Simulation summary

According to DFT-r2SCAN, CaPtSi3 [I4mm] has a phonon-limited resistivity at room temperature along the most conductive direction (r2SCAN) of 21.70 μΩ cm, a maximum-to-minimum directional resistivity ratio from the r²SCAN functional of 1.31, a ρph(77 K) from Ziman's resistivity formula of 2.93 μΩ cm, a temperature coefficient of resistivity (TCR) due to electron-phonon scattering at room temperature, calculated with r2SCAN of 0.39 % per K, a Drude mean free time of electrons at room temperature from the r2SCAN functional of 8.9 fs and a plasma energy ħω_p (r2SCAN) of 4.82 eV. According to DFT-r2SCAN, ScGaAl3 [Cmmm] has a phonon-limited resistivity at room temperature along the most conductive direction (r2SCAN) of 9.25 μΩ cm, a maximum-to-minimum directional resistivity ratio from the r²SCAN functional of 1.96, a r2SCAN electron-phonon resistivity at 77 K in the Ziman approximation of 1.39 μΩ cm, a temperature coefficient of resistivity (TCR) due to electron-phonon scattering at room temperature, calculated with r2SCAN of 0.39 % per K, a Drude mean free time of electrons at room temperature from the r2SCAN functional of 15.3 fs and a plasma energy ħω_p (r2SCAN) of 5.00 eV. According to DFT-r2SCAN, L12 ZrPt3 [Pm-3m] has a phonon-limited resistivity at room temperature along the most conductive direction (r2SCAN) of 11.15 μΩ cm, a maximum-to-minimum directional resistivity ratio from the r²SCAN functional of 1, a r2SCAN electron-phonon resistivity at 77 K in the Ziman approximation of 1.88 μΩ cm, a temperature coefficient of resistivity (TCR) due to electron-phonon scattering at room temperature, calculated with r2SCAN of 0.36 % per K, a Drude mean free time of electrons at room temperature from the r2SCAN functional of 80.2 fs and a plasma energy ħω_p (r2SCAN) of 2.34 eV. At the DFT-r2SCAN level, AuPbBi [P4/nmm] shows a phonon-limited resistivity at room temperature along the most conductive direction (r2SCAN) of 20.54 μΩ cm, a maximum-to-minimum directional resistivity ratio from the r²SCAN functional of 1.3, a r2SCAN electron-phonon resistivity at 77 K in the Ziman approximation of 5.29 μΩ cm, a temperature coefficient of resistivity (TCR) due to electron-phonon scattering at room temperature, calculated with r2SCAN of 0.337 % per K, a Drude mean free time of electrons at room temperature from the r2SCAN functional of 6.0 fs and a plasma energy ħω_p (r2SCAN) of 6.07 eV. At the DFT-r2SCAN level, Sc3TlN [Pm-3m] shows a phonon-limited resistivity at room temperature along the most conductive direction (r2SCAN) of 22.22 μΩ cm, a maximum-to-minimum directional resistivity ratio from the r²SCAN functional of 1, a ρph(77 K) from Ziman's resistivity formula of 1.74 μΩ cm, a temperature coefficient of resistivity (TCR) due to electron-phonon scattering at room temperature, calculated with r2SCAN of 0.425 % per K, a Drude mean free time of electrons at room temperature from the r2SCAN functional of 25.6 fs and a plasma energy ħω_p (r2SCAN) of 2.93 eV. At the DFT-r2SCAN level, HfGa2 [Imma] shows a phonon-limited resistivity at room temperature along the most conductive direction (r2SCAN) of 21.01 μΩ cm, a maximum-to-minimum directional resistivity ratio from the r²SCAN functional of 1.26, a r2SCAN electron-phonon resistivity at 77 K in the Ziman approximation of 3.91 μΩ cm, a temperature coefficient of resistivity (TCR) due to electron-phonon scattering at room temperature, calculated with r2SCAN of 0.358 % per K, a Drude mean free time of electrons at room temperature from the r2SCAN functional of 22.0 fs and a plasma energy ħω_p (r2SCAN) of 3.11 eV. According to DFT-r2SCAN, YPd2Al3 [P6/mmm] has a phonon-limited resistivity at room temperature along the most conductive direction (r2SCAN) of 10.74 μΩ cm, a maximum-to-minimum directional resistivity ratio from the r²SCAN functional of 1.6, a r2SCAN electron-phonon resistivity at 77 K in the Ziman approximation of 2.21 μΩ cm, a temperature coefficient of the phonon-limited resistivity at room temperature of 0.37 % per K, a Drude mean free time of electrons at room temperature from the r2SCAN functional of 11.5 fs and a plasma energy ħω_p (r2SCAN) of 5.45 eV. At the DFT-r2SCAN level, YNb7Zn2 [P4/mmm] shows a phonon-limited resistivity at room temperature along the most conductive direction (r2SCAN) of 54.38 μΩ cm, a maximum-to-minimum directional resistivity ratio from the r²SCAN functional of 4.3, a r2SCAN electron-phonon resistivity at 77 K in the Ziman approximation of 13.85 μΩ cm, a temperature coefficient of resistivity (TCR) due to electron-phonon scattering at room temperature, calculated with r2SCAN of 0.351 % per K, a Drude mean free time of electrons at room temperature from the r2SCAN functional of 2.9 fs and a plasma energy ħω_p (r2SCAN) of 4.84 eV.